First-principles data

1. IrBi4Br2 in C2/m: r2SCAN+rVV10 orbital-resolved DOS at E_F for Ir 5d (eV⁻¹ per Ir atom) 0.050, orbital-resolved DOS at E_F for Bi 6s (eV⁻¹ per Bi atom) 0.001, orbital-resolved DOS at E_F for Bi 6p (eV⁻¹ per Bi atom) 0.090, orbital-resolved DOS at E_F for Br 4p (eV⁻¹ per Br atom) 0.019
2. Zn₂AuMgBa in Imm2: r2SCAN principal component of the electric field gradient at the barium site -2.48 ×10²¹ V/m², asymmetry parameter of the electric field gradient at Ba 0.78, modulus of the barium nuclear quadrupole coupling e²Qq/h 14.2 MHz, highest NQR transition frequency for Ba 7.76 MHz, principal component of the electric field gradient at the magnesium site -0.18 ×10²¹ V/m², asymmetry parameter of the electric field gradient at Mg 0.84
3. SnIn₃Ca in Cmcm: r2SCAN real part of the dielectric function at 633 nm -11, imaginary part of the dielectric function at 633 nm 29
4. CoTe5 in P2/m, at 1 GPa: PBEsol minimum optical phonon frequency ω_min at the Γ point (imaginary modes negative) -60.96 cm⁻¹
5. Al₂In₂P₃As in R3m, [0001] axis strained by +2%, remaining dimensions unchanged: HSE06 theoretical band gap 1.53 eV
6. Al₁₆Fe₃Hf₄ in P4/mmm: r2SCAN first-neighbor distance r(Fe–Al) 2.28 angstrom, smallest aluminum–aluminum separation d_min 2.54 angstrom, first-neighbor distance r(Hf–Al) 2.90 angstrom
7. SnNi₉Mn₂ in P4/mmm: r2SCAN μ_0M 0.99 T, DOS spin polarization at E_F -30 %
8. MnCsSe₂ in C2/c: r2SCAN+rVV10 ⟨q_Bader⟩(Cs) 0.80 e, ⟨q_Bader⟩(Mn) 1.04 e, ⟨q_Bader⟩(Se) -0.92 e